| Crystal | Space group | Case | Functional | Remark | Result |
|---|---|---|---|---|---|
| PbAlTeO6 | P-31c, #163 | - | r2SCAN meta-GGA | - | real relative permittivity (n² − k²) at 633 nm 4.1; ε2 at 633 nm 1.2 |
| AgBC4PN3 | R3m, #160 | -2.4% strain applied along the [11-20] axis | r2SCAN meta-GGA | - | computed direct band gap 4.143 eV |
| MgRuO4 | P2/c, #13 | - | HSE06 hybrid DFT | - | computed lowest direct bandgap 1.46 eV |
| Ti2NbMn2 | Cmcm | - | r2SCAN meta-GGA | - | magnetization M 0.1 Bohr magnetons per atom |
| β-YbBO3 | - | - | r2SCAN meta-GGA | - | Yb-projected spin moment magnitude from a calculation with spin-orbit coupling 0.86 μB |
| ordered In0.25Al0.75As | P-43m, #215 | -1.6% strain applied along the [001] axis | PET-MAD-S 1.6 (machine-learned potential) | - | strain-induced change in total energy 1.067 meV/atom; axial stress under uniaxial loading (tensile positive) -0.925 GPa |
| C10H8N6O4Tl2 | P21/c, #14 | - | r2SCAN+rVV10 | - | average Bader volume of Tl 30.5 Å3; average Bader volume of C 7.5 Å3; average Bader volume of O 15.3 Å3; average Bader volume of N 14.9 Å3; average Bader volume of H 5.4 Å3 |
| LiHgSBr | Pmma, #51 | - | r2SCAN+rVV10 | - | E above hull 38 meV/atom; atomization energy per atom 2.68 eV per atom; density 5.23 g cm⁻³; ΔHf (incl. SOC) -0.953 eV per atom |
| SrGeO3 | Pm-3m | - | RPBE | - | C33 248 GPa; C44 130 GPa; C66 130 GPa |
| VN2F4 | P2/m, #10 | - | r2SCAN+U+rVV10 | has imaginary modes; without LO-TO splitting | highest phonon wavenumber at q = 0 (without LO–TO splitting) 2414 1/cm |
| C12H6N4O2S | P-1, #2 | - | r2SCAN+rVV10 | - | conduction-band effective mass 2.90 m0 |
| AlTe | Fm-3m | - | LDA+SOC | - | density of states within about 0.2 eV of the Fermi energy 0.454 states/eV per atom; avg. Fermi velocity vF 9.656 10⁵ m/s |
| δ-Y2S3 | - | - | RPBE | - | a-axis lattice constant 10.298 angstrom; unit-cell parameter b 4.083 angstrom; cell length c 17.867 angstrom; crystallographic angle β 98.59 deg |
| CaNi3P2 | C2/m, #12 | - | r2SCAN meta-GGA | - | optical reflectivity R at 450 nm 42 %; optical reflectivity R at 550 nm 48 %; optical reflectivity R at 633 nm 52 %; optical reflectivity R at 650 nm 53 % |
| Zn2MnTa2O8 | C2/c, #15 | diffusion of interstitial Zn, ion charge: 2, path: the easiest | r2SCAN+U on a learned potential's paths | - | activation barrier for hopping 0.87 eV |
| Rb2Os3TaO12 | R-3m, #166 | - | r2SCAN meta-GGA | - | magnetization M 0.0 Bohr magnetons per atom |
| LaPd2In | P63/mmc | neutral Pd vacancy, Pd-rich | r2SCAN meta-GGA | - | energy of formation with atoms fixed at their unrelaxed positions 1.45 eV; ΔM_net 0.0 μB |
| Na7EuGa6AlGe5O24(BH4)2 | P1 | - | r2SCAN meta-GGA | the magnetic order is undecided | site magnetic moment (max.) 6.68 μB; magnetisation μ0M 0.11 T; E(lowest non-FM order) − E(FM) 0.0 meV per magnetic atom |
| ZnCN2 | I-42d | holes | HSE06 with spin–orbit coupling | - | S (600 K, doping 1e+18 cm⁻³) 783 μV/K; S (600 K, doping 1e+19 cm⁻³) 584 μV/K; S (600 K, doping 1e+20 cm⁻³) 386 μV/K; S (600 K, doping 1e+21 cm⁻³) 191 μV/K |
| Y2Zn4GaAl3 | P-4m2, #115 | - | r2SCAN meta-GGA | - | rigidity modulus 50.5 GPa; elastic modulus (E) 126 GPa; Poisson's ratio (μ) 0.25; density 5.39 g cm⁻³; bulk modulus −V(∂P/∂V) 84.7 GPa; elastic anisotropy index Aᵁ 0.17 |
| Ni3GeTe2 | P63/mmc | - | r2SCAN+rVV10 | - | N(EF) with SOC 0.57 per eV per atom |
| ordered In0.5Al0.5Sb | I-42d, #122 | - | r2SCAN meta-GGA | - | ε_elec from r2SCAN 12.02 |
| CaHfIr | P4/nmm, #129 | - | r2SCAN meta-GGA | - | bulk modulus 73 GPa |
| Rh5Pt3 | Cmmm, #65 | - | r2SCAN meta-GGA | - | Rh 4d electron count per atom (filled states) 8.2; barycentre of the filled part of the Rh 4d band referenced to the Fermi energy -2.94 eV; Pt 5d electron count per atom (filled states) 8.8; barycentre of the filled part of the Pt 5d band referenced to the Fermi energy -3.96 eV |